Computed values

Task: estimate the r2SCAN+rVV10, averaged at 300 K result for AlCrTe2 (space group I-42d, No. 122).
Answer: ⟨mh*⟩ 3.94 m₀

Q: What does HSE06 give for PbGe2Se3 (space group Ama2, No. 40)?
A: The theoretical smallest direct gap is 1.33 eV.

Task: estimate the PBE+D3(BJ) result for a 2D sheet of SnSSe (space group C2/m, No. 12) (1 layer thick).
Answer: cleavage energy Ecl 0.34 J/m^2

Task: estimate the LDA result for TiTaNbC3 (space group P3m1, No. 156) (ε_biax = +2.25% in the (10-10) plane).
Answer: theoretical bandgap 0.00 eV